gold(100) on a Ba5Sb4(100) substrate
functional: r2SCAN+rVV10
remark: this method failed a lab check: work of separation
separation work: 1.83 J/m2

calcite-type VBO3 (space group R-3c), at 600 K
functional: r2SCAN+U
phonon thermal conductivity along the a axis: 15 W/m·K
LTC along the b-axis: 15 W/m·K
LTC along the c-axis: 14 W/m·K

BaInOsO6 (space group #149)
functional: DFT-r2SCAN
density of states effective mass for electrons: 4.5 m₀
N_c at 300 K: 2.4e+20 per cm³
splitting between the lowest CB and the next like-spin CB: 0.08 eV
hole eff. mass: 2.8 m₀
m_dh*: 2.4 m₀
effective DOS N_v (T = 300 K): 9.4e+19 per cm³

LaScMgZn (space group P4mm)
functional: DFT-r2SCAN
EFG tensor eigenvalue V_zz for La: -11.9 ×10²¹ V/m²
electric field gradient asymmetry η at the lanthanum nucleus: 0.00
magnitude of e²qQ/h at the La site: 59.2 MHz
highest La NQR frequency: 12.7 MHz
EFG tensor eigenvalue V_zz for Sc: 2.24 ×10²¹ V/m²
electric field gradient asymmetry η at the scandium nucleus: 0.00

Hf3RhIrCuAl3 (space group #174)
functional: DFT-r2SCAN
ρλ along the worst axis: 110 ×10⁻¹⁶ Ω m²

SrMoO4 (space group #15)
functional: DFT-HSE06
cell parameter a: 5.428 Å
c-axis length: 12.06 Å

Ba2Si3O8 (space group #14), La atom occupying a Ba lattice site, site 4e at 0.08 0.23 0.11
functional: r2SCAN with HSE06 band edges
remark: further charges may be stable
N_unpaired (q = +1): 0.00
N_unpaired (q = 0): 1

Li8N2Se (space group #109)
functional: DFT-r2SCAN
root-mean-square displacement of Li along one axis at 298 K: 0.131 Å
root-mean-square displacement of N along one axis at 298 K: 0.086 Å
root-mean-square displacement of Se along one axis at 298 K: 0.111 Å

AsP (space group #166)
functional: r2SCAN+rVV10
intensity reflection coefficient at 450 nm: 53 %
intensity reflection coefficient at 550 nm: 49 %
intensity reflection coefficient at 633 nm: 45 %
intensity reflection coefficient at 650 nm: 45 %

La(CN2)F (space group Cmcm), electrons
functional: HSE06+SOC
Seebeck coefficient (1e+18 cm⁻³ doping, 900 K): -604 uV/K
Seebeck coefficient (1e+19 cm⁻³ doping, 900 K): -407 uV/K
Seebeck coefficient (1e+20 cm⁻³ doping, 900 K): -217 uV/K
Seebeck coefficient (1e+21 cm⁻³ doping, 900 K): -73 uV/K

Ba2CrNbO6 (space group #225)
functional: r2SCAN+U
E above hull: 0.0 meV per atom
density: 6.54 g/cc

copper dialuminide (110)/germanium monosulfide (100) Schottky contact
functional: r2SCAN+rVV10 with HSE06 band edges
remark: this method failed a lab check: a barrier's change between two metals on one substrate
Schottky barrier Φ_n: 0.77 eV
Schottky barrier Φ_p: 0.92 eV

C4H14MnN8O6 (121) (space group #2), H termination above H, O, H and CHNO2, from the bulk band edges
functional: r2SCAN+rVV10
E_vac − E_VBM: 4.26 eV

RhAu2Sn4 (space group C2/m)
functional: DFT-r2SCAN
imaginary part of the interband dielectric function at 3 eV: 14
imaginary part of the interband dielectric function at 5 eV: 5.0

TiSnS4 (010) (space group #14), 9.2 Å film
functional: DFT (LDA)
E_vac − E_CBM: 5.24 eV

Ba2PdPtIn4 (space group #38)
functional: PBEsol+SOC
maximum phonon energy: 20 meV